Calculated properties

With r2SCAN, we obtain for V12PtGa3 in Pmmm a DOS at the Fermi level (SOC included) of 1.02 per eV per atom.
Calculations on Ta6NiRh5 in Immm with r2SCAN yield a DOS at the Fermi level (SOC included) of 0.72 per eV per atom and a cohesive energy with SOC of 6.77 eV/atom.
With r2SCAN, we obtain for Ca2Zn6Sn3 in P-62m a DOS at the Fermi level (SOC included) of 0.22 per eV per atom.
Calculations on Hf6PdSn2 in P-62m with r2SCAN yield a DOS at the Fermi level (SOC included) of 0.63 per eV per atom.
With r2SCAN, we obtain for Sr2BiF2 in I4/mmm a DOS at the Fermi level (SOC included) of 0.14 per eV per atom.
Calculations on Sr2Au7In2 in C2/m with r2SCAN yield a DOS at the Fermi level (SOC included) of 0.33 per eV per atom.
With r²SCAN+rVV10, we obtain for Au3Sn2Bi2 in C2/m a DOS at the Fermi level (SOC included) of 0.27 per eV per atom.
Calculations on Zr4PtCu in P4/mmm with r2SCAN yield a DOS at the Fermi level (SOC included) of 0.62 per eV per atom and a cohesive energy with SOC of 5.66 eV/atom.
Calculations on Y2TiAu3Al4 in P-4m2 with r2SCAN yield a DOS at the Fermi level (SOC included) of 0.47 per eV per atom.
With r²SCAN+U+rVV10, we obtain for SnMoO2 in P2/c a DOS at the Fermi level (SOC included) of 0.13 per eV per atom.
With r²SCAN+rVV10, we obtain for Sr4Au2Bi5 in P2/m a DOS at the Fermi level (SOC included) of 0.38 per eV per atom.
Calculations on CaPb2PtO6 in Cmmm with r2SCAN yield a DOS at the Fermi level (SOC included) of 0.12 per eV per atom.
With r2SCAN, we obtain for LiPtBi2 in P-3m1 a DOS at the Fermi level (SOC included) of 0.28 per eV per atom.
Calculations on CsMn2GeI8 in C2/m with r²SCAN+U+rVV10 yield a DOS at the Fermi level (SOC included) of 0.20 per eV per atom.
With r2SCAN, we obtain for Ta2Ni9Ag in P4/mmm a DOS at the Fermi level (SOC included) of 0.26 per eV per atom.
Calculations on BiAmRu2O7 in Imma with r2SCAN yield a DOS at the Fermi level (SOC included) of 0.34 per eV per atom.